Calculations on CrGe₂La₆S₁₄(010) surface (P1) (S termination above S and La) with r²SCAN yield a γ_avg of 0.61 J/m^2 and an azimuthally averaged mean surface stress (tensile > 0) of 1.6 N/m.
With r²SCAN, we obtain for the (111) surface of YCu4In (F-43m) (ending in In over Cu and, on the other side, ending in 3 Cu over Y) a γ_avg of 1.62 J/m^2 and an azimuthally averaged mean surface stress (tensile > 0) of 1.1 N/m.
With r²SCAN, we obtain for AlGaSn₂Sr₃(001) surface (Imm2) (Sr termination above Sn) a γ_avg of 0.40 J/m^2 and an azimuthally averaged mean surface stress (tensile > 0) of 0.6 N/m.
With r²SCAN, we obtain for Co₃GaGe₂(101̄0) surface (P6/mmm) (CoGa termination above Ge and, on the other side, Ge termination above 2 Co) a γ_avg of 1.73 J/m^2 and an azimuthally averaged mean surface stress (tensile > 0) of 0.6 N/m.
With r²SCAN+U, we obtain for AlF₅Fe(011) surface (Immm) (F termination above Fe and, on the other side, F termination above AlF) a γ_avg of 0.88 J/m^2, an E_SS − E_V (filled surface states) of 0.13 eV, an energy of the lowest unoccupied surface state below the CBM of 1.01 eV and an azimuthally averaged mean surface stress (tensile > 0) of 0.4 N/m.
With r²SCAN, we obtain for CoGaMn₂(011) surface (Imm2) (Mn termination above Co and, on the other side, Mn termination above Ga) a γ_avg of 1.97 J/m^2 and an azimuthally averaged mean surface stress (tensile > 0) of 2.0 N/m.
With r²SCAN, we obtain for Ge₄IrRh₃(101̄) surface (Pm) (Ge termination above Ge and 2 Rh and, on the other side, Ge termination above Ge and RhIr) a γ_avg of 1.61 J/m^2 and an azimuthally averaged mean surface stress (tensile > 0) of 2.3 N/m.
With r²SCAN, we obtain for the (110) surface of La8Nb7O22 (Ccc2) (ending in O over LaNbO2 and, on the other side, ending in O over NbO) a γ_avg of 1.63 J/m^2 and an azimuthally averaged mean surface stress (tensile > 0) of 1.1 N/m.
Calculations on Se₇TeZn₈(100) surface (F4̄3m) (a half layer of Zn termination above 4 Se and, on the other side, a half layer of Zn termination above TeSe₃) with r²SCAN yield a γ_avg of 0.55 J/m^2 and an azimuthally averaged mean surface stress (tensile > 0) of -0.2 N/m.
Calculations on Ba₇Se₅Te(010) surface (Cmcm) (a half layer of Ba termination above 2 Ba and Te and, on the other side, a half layer of Ba termination above 2 Ba and 2 Se) with r²SCAN+rVV10 yield a γ_avg of 0.80 J/m^2 and an azimuthally averaged mean surface stress (tensile > 0) of -0.3 N/m.
Calculations on GeRh₂SiY(001) surface (I4mm) (Y termination above Si and, on the other side, Ge termination above 2 Rh) with r²SCAN yield a γ_avg of 1.43 J/m^2 and an azimuthally averaged mean surface stress (tensile > 0) of 0.2 N/m.
With r²SCAN, we obtain for the (0001) surface of Fe2Al (P-3m1) (ending in Fe over Fe and, on the other side, ending in Al over Fe) a γ_avg of 2.51 J/m^2 and an azimuthally averaged mean surface stress (tensile > 0) of 0.8 N/m.
With r²SCAN, we obtain for Al₃Co₄Ge(011) surface (Pmmm) (CoAl termination above CoGe and, on the other side, CoAl termination above CoAl and CoGe) a γ_avg of 2.47 J/m^2 and an azimuthally averaged mean surface stress (tensile > 0) of 2.5 N/m.
With r²SCAN, we obtain for CoCu₃O₁₆P₄(001) surface (Pm) (O termination above P and O) (remark: The work function lies outside the usual range, so it may be wrong) a γ_avg of 0.75 J/m^2 and an azimuthally averaged mean surface stress (tensile > 0) of 1.2 N/m.
With r²SCAN+rVV10, we obtain for InSb-IV(001) surface (Cmcm) (InSb termination above In and, on the other side, In termination above Sb) a γ_avg of 0.46 J/m^2 and an azimuthally averaged mean surface stress (tensile > 0) of 0.7 N/m.
With r²SCAN, we obtain for CaRh₂Si₂(101) surface (I4/mmm) (Ca termination above Rh and, on the other side, Rh termination above Si) a γ_avg of 1.84 J/m^2 and an azimuthally averaged mean surface stress (tensile > 0) of 1.0 N/m.
Calculations on the (001) surface of RhCuGa2 (Cmme) (ending in 2 Cu over Ga and, on the other side, ending in Ga over Rh) with r²SCAN yield a γ_avg of 1.60 J/m^2 and an azimuthally averaged mean surface stress (tensile > 0) of 2.0 N/m.
With r²SCAN, we obtain for In₃Pd₂PtZr₃(112̄1) surface (P6̄2m) (Pt termination above In and, on the other side, 2 Pd termination above 2 Zr) a γ_avg of 1.46 J/m^2 and an azimuthally averaged mean surface stress (tensile > 0) of 1.8 N/m.
With r²SCAN, we obtain for Ba₂Co₄La₂O₁₁(001) surface (Pmmm) (Co₂O₃ termination above 2 O and, on the other side, 2 O termination above Ba) a γ_avg of 1.03 J/m^2 and an azimuthally averaged mean surface stress (tensile > 0) of 1.1 N/m.
With r²SCAN, we obtain for InPd₂Sc₂(100) surface (P4/mbm) (In termination above Pd and, on the other side, Pd termination above Sc) a γ_avg of 1.47 J/m^2 and an azimuthally averaged mean surface stress (tensile > 0) of 1.3 N/m.
With r²SCAN, we obtain for AlDy₂Ni₂(101) surface (Immm) (Al termination above Dy and, on the other side, Dy termination above 2 Ni) a γ_avg of 1.65 J/m^2 and an azimuthally averaged mean surface stress (tensile > 0) of 1.3 N/m.
Calculations on NbPt₂Ti₅(001) surface (P4̄m2) (Ti termination above Ti₂Pt and, on the other side, Ti₂Pt termination above Nb) with r²SCAN yield a γ_avg of 2.36 J/m^2 and an azimuthally averaged mean surface stress (tensile > 0) of 2.7 N/m.
With r²SCAN, we obtain for the (10-10) surface of Ti2PtAuAl2 (P-6m2) (ending in half a plane of AuAl over 2 Ti and, on the other side, ending in half a plane of AuAl over PtAl) a γ_avg of 2.14 J/m^2 and an azimuthally averaged mean surface stress (tensile > 0) of 3.0 N/m.
Calculations on Cu₃PS₂Se₂(100) surface (Pmn2₁) (S termination above 2 Cu and, on the other side, CuPSe₂ termination above S) with r²SCAN yield a γ_avg of 0.34 J/m^2 and an azimuthally averaged mean surface stress (tensile > 0) of 0.6 N/m.